DFT results

According to DFT-r2SCAN, Rb2CaMgF6 (#225) has a unit cell volume (40 atoms) of 609.9 Å³.
According to DFT-PBEsol, Sn3S2Se (P4/mmm) has a unit cell volume (12 atoms) of 294.2 Å³.
According to DFT-PBE, MgH2P2O5 (#80) has a unit cell volume (Z = 4) of 1276 Å³ and a volume per atom of 31.91 Å³.
According to DFT-HSE06, BaAuSn3 (I4mm) has a unit cell volume of 285.0 Å³ and a number of atoms in the cell of 10.
At the MS-PBEl level, CuNi2Al3 (#123) shows a unit cell volume (6 atoms) of 73.29 Å³.
According to PET-MAD-S 1.6 (machine-learned potential), TiMo3Ge8 (#6) has a unit cell volume of 189.4 Å³ and a number of atoms in the cell of 12.
According to r2SCAN+rVV10, Al2GeI8 (#12) has a unit cell volume (Z = 2) of 880.2 Å³ and a volume per atom of 40.01 Å³.
According to DFT-r2SCAN, PuMn2 (#166) has a unit cell volume (hexagonal axes, Z = 6) of 325.1 Å³.
At the r2SCAN+U level, FrRa2Co2F9 (#160) shows a unit cell volume (hexagonal axes) of 678.7 Å³ and a number of formula units Z of 3.
According to optB88-vdW, InCu (#194) has a unit cell volume of 77.44 Å³ and a number of formula units Z of 2.
According to DFT-r2SCAN, cristobalite-type BPO4 (#82) has a unit cell volume (Z = 2) of 126.1 Å³.
At the DFT-PBEsol level, AlIn3P2O10 (P1) shows a unit cell volume of 197.7 Å³, a number of formula units Z of 1 and a volume per atom of 12.35 Å³.
At the PBE+D3(BJ) level, MoReS4 (#187) shows a unit cell volume of 102.1 Å³ and a number of formula units Z of 1.
According to DFT (LDA), cubic AlP has a unit cell volume (Z = 4) of 160.3 Å³.
At the DFT-r2SCAN level, RbLiZnSe2 (#119) shows a unit cell volume (10 atoms) of 243.7 Å³ and a volume per atom of 24.37 Å³.
According to PET-MAD-S 1.6 (machine-learned potential), SiO2 (#9) has a unit cell volume of 358.9 Å³ and a number of atoms in the cell of 24.
According to DFT-r2SCAN, ZnInF6 (#148) has a unit cell volume (hexagonal axes) of 313.9 Å³ and a number of formula units Z of 3.
At the DFT-r2SCAN level, HfTiAs (#129) shows a unit cell volume of 103.3 Å³ and a number of atoms in the cell of 6.
According to r2SCAN+D3(BJ)-ATM, TaZrS3Te (#156) has a unit cell volume (6 atoms) of 135.7 Å³.
At the DFT-PBEsol level, MnCo4 (#87) (remark: doubtful) shows a unit cell volume (Z = 2) of 102.8 Å³.
At the DFT-PBE level, MnS2 (#58) shows a unit cell volume of 85.14 Å³ and a number of formula units Z of 2.
At the r2SCAN+rVV10 level, Rb2CuTaSe4 (#5) shows a unit cell volume (16 atoms) of 483.2 Å³ and a volume per atom of 30.20 Å³.
According to DFT-r2SCAN, Zn4TaPN6 (#8) has a unit cell volume of 276.0 Å³ and a number of formula units Z of 2.
According to DFT-r2SCAN, CaMgPd2Al2 (#164) has a unit cell volume (Z = 1) of 116.2 Å³.
At the DFT-PBEsol level, Ba2PTaO6 (#123) shows a unit cell volume (Z = 1) of 133.4 Å³.
At the DFT-r2SCAN level, SrNi4Ge4 (#87) shows a unit cell volume (Z = 2) of 297.7 Å³.
According to SevenNet-l3i5 (machine-learned potential), Co6BSnPb (F-43m) has a unit cell volume (Z = 4) of 444.5 Å³.
According to rev-vdW-DF2, Sr2NiZnN (#123) has a unit cell volume (Z = 1) of 104.7 Å³.
According to DFT-r2SCAN, Tb2Mo2C3 (#12) has a unit cell volume (Z = 2) of 209.0 Å³.
According to DFT-r2SCAN, Ta4Cr (R-3m) has a unit cell volume (hexagonal axes, 15 atoms) of 250.9 Å³.
According to r2SCAN+rVV10, Cs2SnClBr5 (I4mm) has a unit cell volume (Z = 2) of 615.3 Å³.
At the DFT-r2SCAN level, anhydrous copper nitroprusside (FeCuC5N6O) shows a unit cell volume (Z = 2) of 547.9 Å³.